DFT results

Q: What does DFT-r2SCAN give for Ca$_3$Al$_2$(SeO$_3$)$_6$ in R$\bar{3}$c, #167 (at T = 300 K)?
A: The Λ$_{median}$ of heat-carrying phonons is 42 nm, the median group speed of heat-conducting phonon modes is 2.9 km/s and the median τ$_{ph}$ (heat carriers) is 13 ps.

Task: estimate the r²SCAN+rVV10 result for CdInAsS in R3m, #160 (at T = 600 K).
Answer: Λ$_{median}$ of heat-carrying phonons 66 nm, median group speed of heat-conducting phonon modes 2.0 km/s and median τ$_{ph}$ (heat carriers) 29 ps

Q: What does DFT-r2SCAN give for Ca$_3$B$_2$N$_4$ in Pnnm, #58 (at T = 300 K)?
A: The Λ$_{median}$ of heat-carrying phonons is 10 nm, the median group speed of heat-conducting phonon modes is 3.6 km/s and the median τ$_{ph}$ (heat carriers) is 2.8 ps.

Task: estimate the r²SCAN+U result for PtCr$_2$O$_6$ in Pnnm, #58 (at T = 300 K).
Answer: Λ$_{median}$ of heat-carrying phonons 130 nm, median group speed of heat-conducting phonon modes 3.3 km/s and median τ$_{ph}$ (heat carriers) 33 ps

Q: What does DFT-r2SCAN give for Eu$_2$H$_3$Br in P$\bar{3}$m1, #164 (at T = 300 K)?
A: The Λ$_{median}$ of heat-carrying phonons is 11 nm, the median group speed of heat-conducting phonon modes is 1.6 km/s and the median τ$_{ph}$ (heat carriers) is 7.3 ps.

Task: estimate the DFT-r2SCAN result for Y$_2$CF$_2$ in P$\bar{3}$m1, #164 (at T = 300 K).
Answer: Λ$_{median}$ of heat-carrying phonons 19 nm, median group speed of heat-conducting phonon modes 3.3 km/s and median τ$_{ph}$ (heat carriers) 5.5 ps

Q: What does r²SCAN+U give for MnTaO$_4$ in C2/m, #12 (at T = 300 K)?
A: The Λ$_{median}$ of heat-carrying phonons is 47 nm, the median group speed of heat-conducting phonon modes is 2.9 km/s and the median τ$_{ph}$ (heat carriers) is 11 ps.

Q: What does DFT-r2SCAN give for La$_2$Ta$_3$O$_8$S$_2$ in Pnnm, #58 (at T = 600 K)?
A: The Λ$_{median}$ of heat-carrying phonons is 22 nm, the median group speed of heat-conducting phonon modes is 2.6 km/s and the median τ$_{ph}$ (heat carriers) is 7.5 ps.

Q: What does r²SCAN+rVV10 give for AgBiP$_2$S$_6$ in P$\bar{1}$, #2 (at T = 300 K)?
A: The Λ$_{median}$ of heat-carrying phonons is 42 nm, the median group speed of heat-conducting phonon modes is 1.9 km/s and the median τ$_{ph}$ (heat carriers) is 19 ps.

Q: What does r²SCAN+rVV10 give for MnPd2O6 in P-31m (at 600 K)?
A: The Λ$_{median}$ of heat-carrying phonons is 58 nm, the median group speed of heat-conducting phonon modes is 4.3 km/s and the median τ$_{ph}$ (heat carriers) is 11 ps.

Task: estimate the r²SCAN+U+rVV10 result for TiCl$_3$ in C2/c, #15 (at T = 300 K).
Answer: Λ$_{median}$ of heat-carrying phonons 15 nm, median group speed of heat-conducting phonon modes 2.1 km/s and median τ$_{ph}$ (heat carriers) 6.2 ps

Task: estimate the r²SCAN+U result for LiCaVF6 in P312 (at 300 K).
Answer: Λ$_{median}$ of heat-carrying phonons 11 nm, median group speed of heat-conducting phonon modes 2.8 km/s and median τ$_{ph}$ (heat carriers) 3.3 ps

Q: What does DFT-r2SCAN give for Zr$_2$Pt$_2$AlSb in I$\bar{4}$2d, #122 (at T = 300 K)?
A: The Λ$_{median}$ of heat-carrying phonons is 100 nm, the median group speed of heat-conducting phonon modes is 2.5 km/s and the median τ$_{ph}$ (heat carriers) is 35 ps.

Q: What does r²SCAN+rVV10 give for Tm$_2$MgSe$_4$ in Fd$\bar{3}$m, #227 (at T = 600 K)?
A: The Λ$_{median}$ of heat-carrying phonons is 56 nm, the median group speed of heat-conducting phonon modes is 1.8 km/s and the median τ$_{ph}$ (heat carriers) is 23 ps.

Q: What does DFT-r2SCAN give for Ba$_2$Cd(BO$_3$)$_2$ in C2/m, #12 (at T = 300 K)?
A: The Λ$_{median}$ of heat-carrying phonons is 20 nm, the median group speed of heat-conducting phonon modes is 2.3 km/s and the median τ$_{ph}$ (heat carriers) is 6.2 ps.

Q: What does DFT-r2SCAN give for Ca$_6$TiO$_8$ in Fm$\bar{3}$m, #225 (at T = 300 K)?
A: The Λ$_{median}$ of heat-carrying phonons is 56 nm, the median group speed of heat-conducting phonon modes is 4.5 km/s and the median τ$_{ph}$ (heat carriers) is 10 ps.